Task: estimate the r2SCAN+rVV10 result for Ga2Te3 (I4_1md, tetragonal).
Answer: vibrational Helmholtz free energy at 50 K 21 meV atom⁻¹, vibrational Helmholtz free energy at 100 K 14 meV atom⁻¹, vibrational Helmholtz free energy at 200 K -15 meV atom⁻¹, vibrational Helmholtz free energy at 298 K -54 meV atom⁻¹, vibrational Helmholtz free energy at 600 K -220 meV atom⁻¹ and vibrational Helmholtz free energy at 1000 K -500 meV atom⁻¹

Q: What does r2SCAN give for In2S3 (I4_1/amd, tetragonal)?
A: The vibrational Helmholtz free energy at 50 K is 35 meV atom⁻¹, the vibrational Helmholtz free energy at 100 K is 31 meV atom⁻¹, the vibrational Helmholtz free energy at 200 K is 12 meV atom⁻¹, the vibrational Helmholtz free energy at 298 K is -16 meV atom⁻¹, the vibrational Helmholtz free energy at 600 K is -146 meV atom⁻¹ and the vibrational Helmholtz free energy at 1000 K is -377 meV atom⁻¹.

Q: What does r2SCAN give for Ac2(CN2)S2 (C2/m, monoclinic)?
A: The vibrational Helmholtz free energy at 50 K is 67 meV atom⁻¹, the vibrational Helmholtz free energy at 100 K is 64 meV atom⁻¹, the vibrational Helmholtz free energy at 200 K is 48 meV atom⁻¹, the vibrational Helmholtz free energy at 298 K is 24 meV atom⁻¹, the vibrational Helmholtz free energy at 600 K is -88 meV atom⁻¹ and the vibrational Helmholtz free energy at 1000 K is -291 meV atom⁻¹.

Q: What does r2SCAN+U give for MgMnGe2O6 (C2/c, monoclinic)?
A: The vibrational Helmholtz free energy at 50 K is 73 meV atom⁻¹, the vibrational Helmholtz free energy at 100 K is 72 meV atom⁻¹, the vibrational Helmholtz free energy at 200 K is 64 meV atom⁻¹, the vibrational Helmholtz free energy at 298 K is 50 meV atom⁻¹, the vibrational Helmholtz free energy at 600 K is -30 meV atom⁻¹ and the vibrational Helmholtz free energy at 1000 K is -190 meV atom⁻¹.

Q: What does r2SCAN give for CuFe2InSe4 (I-42m)?
A: The vibrational Helmholtz free energy at 50 K is 26 meV atom⁻¹, the vibrational Helmholtz free energy at 100 K is 21 meV atom⁻¹, the vibrational Helmholtz free energy at 200 K is -2 meV atom⁻¹, the vibrational Helmholtz free energy at 298 K is -36 meV atom⁻¹, the vibrational Helmholtz free energy at 600 K is -184 meV atom⁻¹ and the vibrational Helmholtz free energy at 1000 K is -439 meV atom⁻¹.

Task: estimate the r2SCAN+rVV10 result for AgC6F5 (Cmcm, orthorhombic).
Answer: vibrational Helmholtz free energy at 50 K 112 meV atom⁻¹, vibrational Helmholtz free energy at 100 K 110 meV atom⁻¹, vibrational Helmholtz free energy at 200 K 100 meV atom⁻¹, vibrational Helmholtz free energy at 298 K 84 meV atom⁻¹, vibrational Helmholtz free energy at 600 K 6 meV atom⁻¹ and vibrational Helmholtz free energy at 1000 K -144 meV atom⁻¹

Q: What does r2SCAN+rVV10 give for CsY(SeO3)Cl2 (P2_1/c, monoclinic)?
A: The vibrational Helmholtz free energy at 50 K is 47 meV atom⁻¹, the vibrational Helmholtz free energy at 100 K is 42 meV atom⁻¹, the vibrational Helmholtz free energy at 200 K is 22 meV atom⁻¹, the vibrational Helmholtz free energy at 298 K is -7 meV atom⁻¹, the vibrational Helmholtz free energy at 600 K is -136 meV atom⁻¹ and the vibrational Helmholtz free energy at 1000 K is -363 meV atom⁻¹.

Task: estimate the r2SCAN result for CaCu3Sn4O12 (Im-3, cubic).
Answer: vibrational Helmholtz free energy at 50 K 65 meV atom⁻¹, vibrational Helmholtz free energy at 100 K 64 meV atom⁻¹, vibrational Helmholtz free energy at 200 K 55 meV atom⁻¹, vibrational Helmholtz free energy at 298 K 38 meV atom⁻¹, vibrational Helmholtz free energy at 600 K -49 meV atom⁻¹ and vibrational Helmholtz free energy at 1000 K -220 meV atom⁻¹

Q: What does r2SCAN give for AgVO3 (P2_1/m, monoclinic)?
A: The vibrational Helmholtz free energy at 50 K is 63 meV atom⁻¹, the vibrational Helmholtz free energy at 100 K is 60 meV atom⁻¹, the vibrational Helmholtz free energy at 200 K is 46 meV atom⁻¹, the vibrational Helmholtz free energy at 298 K is 24 meV atom⁻¹, the vibrational Helmholtz free energy at 600 K is -80 meV atom⁻¹ and the vibrational Helmholtz free energy at 1000 K is -272 meV atom⁻¹.

Task: estimate the r2SCAN result for V (Im-3m, cubic).
Answer: vibrational Helmholtz free energy at 50 K 33 meV atom⁻¹, vibrational Helmholtz free energy at 100 K 30 meV atom⁻¹, vibrational Helmholtz free energy at 200 K 14 meV atom⁻¹, vibrational Helmholtz free energy at 298 K -14 meV atom⁻¹, vibrational Helmholtz free energy at 600 K -140 meV atom⁻¹ and vibrational Helmholtz free energy at 1000 K -366 meV atom⁻¹

Q: What does r2SCAN+rVV10 give for Sr2SiTe2S2 (P21/m)?
A: The vibrational Helmholtz free energy at 50 K is 31 meV atom⁻¹, the vibrational Helmholtz free energy at 100 K is 25 meV atom⁻¹, the vibrational Helmholtz free energy at 200 K is 2 meV atom⁻¹, the vibrational Helmholtz free energy at 298 K is -32 meV atom⁻¹, the vibrational Helmholtz free energy at 600 K is -178 meV atom⁻¹ and the vibrational Helmholtz free energy at 1000 K is -430 meV atom⁻¹.

Q: What does r2SCAN+rVV10 give for C4H6O6Zn (P2_1/c, monoclinic)?
A: The vibrational Helmholtz free energy at 50 K is 182 meV atom⁻¹, the vibrational Helmholtz free energy at 100 K is 181 meV atom⁻¹, the vibrational Helmholtz free energy at 200 K is 175 meV atom⁻¹, the vibrational Helmholtz free energy at 298 K is 165 meV atom⁻¹, the vibrational Helmholtz free energy at 600 K is 111 meV atom⁻¹ and the vibrational Helmholtz free energy at 1000 K is -1 meV atom⁻¹.

Q: What does r2SCAN+rVV10 give for Re2O5(SO4)2 (Pba2, orthorhombic)?
A: The vibrational Helmholtz free energy at 50 K is 92 meV atom⁻¹, the vibrational Helmholtz free energy at 100 K is 90 meV atom⁻¹, the vibrational Helmholtz free energy at 200 K is 81 meV atom⁻¹, the vibrational Helmholtz free energy at 298 K is 65 meV atom⁻¹, the vibrational Helmholtz free energy at 600 K is -14 meV atom⁻¹ and the vibrational Helmholtz free energy at 1000 K is -169 meV atom⁻¹.

Q: What does r2SCAN give for Be3P2 (P4_2/nmc, tetragonal)?
A: The vibrational Helmholtz free energy at 50 K is 70 meV atom⁻¹, the vibrational Helmholtz free energy at 100 K is 69 meV atom⁻¹, the vibrational Helmholtz free energy at 200 K is 63 meV atom⁻¹, the vibrational Helmholtz free energy at 298 K is 50 meV atom⁻¹, the vibrational Helmholtz free energy at 600 K is -26 meV atom⁻¹ and the vibrational Helmholtz free energy at 1000 K is -181 meV atom⁻¹.

Task: estimate the r2SCAN+U result for PbFeP2O7 (P2_1/c, monoclinic).
Answer: vibrational Helmholtz free energy at 50 K 85 meV atom⁻¹, vibrational Helmholtz free energy at 100 K 83 meV atom⁻¹, vibrational Helmholtz free energy at 200 K 72 meV atom⁻¹, vibrational Helmholtz free energy at 298 K 55 meV atom⁻¹, vibrational Helmholtz free energy at 600 K -30 meV atom⁻¹ and vibrational Helmholtz free energy at 1000 K -194 meV atom⁻¹

Task: estimate the r2SCAN result for L12 FePt3.
Answer: vibrational Helmholtz free energy at 50 K 24 meV atom⁻¹, vibrational Helmholtz free energy at 100 K 20 meV atom⁻¹, vibrational Helmholtz free energy at 200 K -3 meV atom⁻¹, vibrational Helmholtz free energy at 298 K -37 meV atom⁻¹, vibrational Helmholtz free energy at 600 K -185 meV atom⁻¹ and vibrational Helmholtz free energy at 1000 K -441 meV atom⁻¹

Task: estimate the r2SCAN result for AgAuSe4 (P2/c, monoclinic).
Answer: vibrational Helmholtz free energy at 50 K 22 meV atom⁻¹, vibrational Helmholtz free energy at 100 K 16 meV atom⁻¹, vibrational Helmholtz free energy at 200 K -11 meV atom⁻¹, vibrational Helmholtz free energy at 298 K -49 meV atom⁻¹, vibrational Helmholtz free energy at 600 K -209 meV atom⁻¹ and vibrational Helmholtz free energy at 1000 K -482 meV atom⁻¹

Task: estimate the r2SCAN result for Na2MoO3(SeO3) (P213).
Answer: vibrational Helmholtz free energy at 50 K 65 meV atom⁻¹, vibrational Helmholtz free energy at 100 K 63 meV atom⁻¹, vibrational Helmholtz free energy at 200 K 51 meV atom⁻¹, vibrational Helmholtz free energy at 298 K 32 meV atom⁻¹, vibrational Helmholtz free energy at 600 K -64 meV atom⁻¹ and vibrational Helmholtz free energy at 1000 K -246 meV atom⁻¹

Q: What does r2SCAN give for diopside (CaMgSi2O6)?
A: The vibrational Helmholtz free energy at 50 K is 89 meV atom⁻¹, the vibrational Helmholtz free energy at 100 K is 89 meV atom⁻¹, the vibrational Helmholtz free energy at 200 K is 83 meV atom⁻¹, the vibrational Helmholtz free energy at 298 K is 71 meV atom⁻¹, the vibrational Helmholtz free energy at 600 K is 4 meV atom⁻¹ and the vibrational Helmholtz free energy at 1000 K is -137 meV atom⁻¹.

Q: What does r2SCAN+U give for perovskite CaCrO3?
A: The vibrational Helmholtz free energy at 50 K is 67 meV atom⁻¹, the vibrational Helmholtz free energy at 100 K is 67 meV atom⁻¹, the vibrational Helmholtz free energy at 200 K is 60 meV atom⁻¹, the vibrational Helmholtz free energy at 298 K is 45 meV atom⁻¹, the vibrational Helmholtz free energy at 600 K is -34 meV atom⁻¹ and the vibrational Helmholtz free energy at 1000 K is -195 meV atom⁻¹.

Q: What does r2SCAN+rVV10 give for Ca3P2 (C2/m, monoclinic)?
A: The vibrational Helmholtz free energy at 50 K is 35 meV atom⁻¹, the vibrational Helmholtz free energy at 100 K is 33 meV atom⁻¹, the vibrational Helmholtz free energy at 200 K is 17 meV atom⁻¹, the vibrational Helmholtz free energy at 298 K is -10 meV atom⁻¹, the vibrational Helmholtz free energy at 600 K is -133 meV atom⁻¹ and the vibrational Helmholtz free energy at 1000 K is -355 meV atom⁻¹.

Task: estimate the r2SCAN result for cryolite-type Na3ScCl6.
Answer: vibrational Helmholtz free energy at 50 K 28 meV atom⁻¹, vibrational Helmholtz free energy at 100 K 23 meV atom⁻¹, vibrational Helmholtz free energy at 200 K 1 meV atom⁻¹, vibrational Helmholtz free energy at 298 K -32 meV atom⁻¹, vibrational Helmholtz free energy at 600 K -176 meV atom⁻¹ and vibrational Helmholtz free energy at 1000 K -426 meV atom⁻¹

Q: What does r2SCAN give for SrPd3O4 (Pm-3n, cubic)?
A: The vibrational Helmholtz free energy at 50 K is 58 meV atom⁻¹, the vibrational Helmholtz free energy at 100 K is 57 meV atom⁻¹, the vibrational Helmholtz free energy at 200 K is 47 meV atom⁻¹, the vibrational Helmholtz free energy at 298 K is 29 meV atom⁻¹, the vibrational Helmholtz free energy at 600 K is -64 meV atom⁻¹ and the vibrational Helmholtz free energy at 1000 K is -243 meV atom⁻¹.

Q: What does r2SCAN+U give for scheelite-type YCrO4?
A: The vibrational Helmholtz free energy at 50 K is 71 meV atom⁻¹, the vibrational Helmholtz free energy at 100 K is 70 meV atom⁻¹, the vibrational Helmholtz free energy at 200 K is 62 meV atom⁻¹, the vibrational Helmholtz free energy at 298 K is 46 meV atom⁻¹, the vibrational Helmholtz free energy at 600 K is -36 meV atom⁻¹ and the vibrational Helmholtz free energy at 1000 K is -200 meV atom⁻¹.